Formula  Space group  Functional  Result
cesium lithium lead telluride CsLiPb2Te3  R3m, no. 160  r²SCAN+rVV10  min ω_opt(Γ) 34 cm^-1; frequency of the highest optical mode at the Γ point (LO–TO splitting included) 338 cm^-1
elpasolite cesium sodium lanthanum chloride  Fm-3m, no. 225  r²SCAN+rVV10  min ω_opt(Γ) -31 cm^-1; frequency of the highest optical mode at the Γ point (LO–TO splitting included) 295 cm^-1
lutetium indium tin telluride Lu3In3SnTe7  R3, no. 146  r²SCAN+rVV10  min ω_opt(Γ) 42 cm^-1; frequency of the highest optical mode at the Γ point (LO–TO splitting included) 148 cm^-1
potassium platinum telluride K4PtTe2  R-3m, no. 166  r²SCAN+rVV10  min ω_opt(Γ) 32 cm^-1; frequency of the highest optical mode at the Γ point (LO–TO splitting included) 194 cm^-1
boron trioxide (B2O3)  C2, no. 5  r²SCAN+rVV10  min ω_opt(Γ) 75 cm^-1; frequency of the highest optical mode at the Γ point (LO–TO splitting included) 1579 cm^-1
Pd3AuH  Pm-3m  DFT (PBE)  min ω_opt(Γ) 62 cm^-1; highest Γ-point phonon frequency without LO–TO splitting 210 cm^-1
alpha-magnesium antimonide  -  r²SCAN+rVV10  min ω_opt(Γ) 78 cm^-1; frequency of the highest optical mode at the Γ point (LO–TO splitting included) 268 cm^-1; mean infrared-active phonon frequency 137 cm^-1
Pb3I2Cl4  P-3m1, no. 164  r²SCAN+rVV10  min ω_opt(Γ) 24 cm^-1; frequency of the highest optical mode at the Γ point (LO–TO splitting included) 185 cm^-1; minimum principal static dielectric constant εs,min 9.35
ThSiTe  I4/mmm, no. 139  r²SCAN+rVV10  min ω_opt(Γ) -203 cm^-1; highest Γ-point phonon frequency without LO–TO splitting 304 cm^-1
Tl2PbSe2O8  R-3m, no. 166  r²SCAN+rVV10  min ω_opt(Γ) -26 cm^-1; frequency of the highest optical mode at the Γ point (LO–TO splitting included) 901 cm^-1
Pd4PtZnSe  P4/mmm  DFT (r2SCAN)  min ω_opt(Γ) 84 cm^-1; highest Γ-point phonon frequency without LO–TO splitting 217 cm^-1
CsHgScS3  Cmcm  r²SCAN+rVV10  min ω_opt(Γ) 33 cm^-1; frequency of the highest optical mode at the Γ point (LO–TO splitting included) 344 cm^-1
sodium beryllium phosphide NaBeP  P6_3/mmc, no. 194  r²SCAN+rVV10  min ω_opt(Γ) 108 cm^-1; frequency of the highest optical mode at the Γ point (LO–TO splitting included) 709 cm^-1
K2NiF4-type MgK2F4  -  r²SCAN+rVV10  min ω_opt(Γ) 120 cm^-1; frequency of the highest optical mode at the Γ point (LO–TO splitting included) 569 cm^-1
Hg2GeSe4  I-4, no. 82  r²SCAN+rVV10  min ω_opt(Γ) 35 cm^-1; frequency of the highest optical mode at the Γ point (LO–TO splitting included) 290 cm^-1
3R-Lu2CCl2  -  r²SCAN+rVV10  min ω_opt(Γ) 92 cm^-1; frequency of the highest optical mode at the Γ point (LO–TO splitting included) 590 cm^-1; mean infrared-active phonon frequency 177 cm^-1
LiGeBr3  Pnma  r²SCAN+rVV10  min ω_opt(Γ) 42 cm^-1; frequency of the highest optical mode at the Γ point (LO–TO splitting included) 278 cm^-1; mean infrared-active phonon frequency 94 cm^-1
rubidium zinc chloride RbZn2Cl5  P31m, no. 157  r²SCAN+rVV10  min ω_opt(Γ) 44 cm^-1; frequency of the highest optical mode at the Γ point (LO–TO splitting included) 372 cm^-1
CuLaGeTe2Se  Cmcm, no. 63  r²SCAN+rVV10  min ω_opt(Γ) -14 cm^-1; frequency of the highest phonon mode 186 cm^-1
HgICl  Pmc21  r²SCAN+D4  min ω_opt(Γ) 11 cm^-1; frequency of the highest optical mode at the Γ point (LO–TO splitting included) 261 cm^-1
yttrium scandium chloride YScCl3  C2/m, no. 12  r²SCAN+rVV10  min ω_opt(Γ) 93 cm^-1; frequency of the highest optical mode at the Γ point (LO–TO splitting included) 297 cm^-1
sodium iridium fluoride Na3IrF6  R-3, no. 148  r²SCAN+rVV10  min ω_opt(Γ) 106 cm^-1; frequency of the highest optical mode at the Γ point (LO–TO splitting included) 571 cm^-1
Mo2Se3S  P3m1, no. 156  r²SCAN+rVV10  min ω_opt(Γ) 26 cm^-1; frequency of the highest optical mode at the Γ point (LO–TO splitting included) 438 cm^-1
CsCuZrSe3  Cmcm  r²SCAN+rVV10  min ω_opt(Γ) 32 cm^-1; frequency of the highest optical mode at the Γ point (LO–TO splitting included) 248 cm^-1